DFT results

Li4FeN2 (Immm); r2SCAN; magnetic moment: 4.00 μB per formula unit
Cr2YLaO6 (No. 146); r²SCAN+rVV10; net moment: 0.00 μB/formula unit
Y5Co2Au2 (P-1); r2SCAN; net magnetic moment: 0.00 μB/formula unit
Ti3Mn3InSb (Amm2); r2SCAN (remark: doubtful; another spin order may be lower); net magnetic moment: 5.96 μB per formula unit
RhGaTeO6 (No. 102); r2SCAN; net moment per formula unit: 0.00 μB
sodium triborate (No. 122); r2SCAN; total magnetization per formula unit: 0.00 Bohr magnetons
RuNiBa2O6 (No. 225); r²SCAN+U; total spin moment per formula unit: 4.0 μB
Nd2BC (No. 12); vdW-DF3-opt2 (remark: 4f moments left out); net magnetic moment: 0.00 μB per formula unit
Ga3Ca3Ge3O14 (No. 150); r2SCAN; total magnetic moment: 1.00 μB per formula unit
Mo7Se8 (No. 2); r2SCAN (remark: the magnetic order is undecided); total spin moment: 2.16 μB per formula unit
Cu2PtNiCo4 (No. 10); r2SCAN (remark: another spin order may be lower); net moment per formula unit: 8.51 μB
HfFe5Sn2Ge2 (Cm); RPBE (remark: another spin order may be lower); total spin moment per formula unit: 8.49 μB
K2Mn2V9O17 (P21/m); r²SCAN+U (remark: the magnetic order is undecided); total spin moment per formula unit: 7.00 μB
Co3Ta (No. 166); r2SCAN; magnetic moment: 1.9 μB per formula unit
Pd3CoAg2 (P4/mmm); PBEsol+SOC (remark: another spin order may be lower); magnetic moment: 2.52 μB per formula unit
Th3Si2 (No. 127); rVV10; magnetic moment: 0.00 μB/formula unit